We ran r2SCAN + spin-orbit coupling on Pd12PtCu3 (space group P4/mmm) and found that its μ₀M_spin is 0.11 T.
When Co6Ge2P (space group P-62m) is calculated with r2SCAN + spin-orbit coupling, the μ₀M_spin is 0.62 T.
We ran r2SCAN + spin-orbit coupling on LaCoHf2N4 (space group Cmcm) and found that its μ₀M_spin is 0.24 T.
When V4OF11 (space group P1) is calculated with r2SCAN + spin-orbit coupling, the μ₀M_spin is 0.41 T.
When FeCo4Ga (space group C2/m) is calculated with r2SCAN + spin-orbit coupling, the μ₀M_spin is 1.67 T.
We ran r2SCAN + spin-orbit coupling on NiPd6Cu (space group P4/mmm) and found that its μ₀M_spin is 0.27 T.
We ran r2SCAN + spin-orbit coupling on YVFe4 (space group F-43m) and found that its μ₀M_spin is 0.80 T.
When Mn3Ge (I4/mmm) is measured, the saturation magnetisation is 0.09 T (D0_22, 298 K). We ran r2SCAN + spin-orbit coupling on tetragonal Mn3Ge and found that its μ₀M_spin is 0.27 T.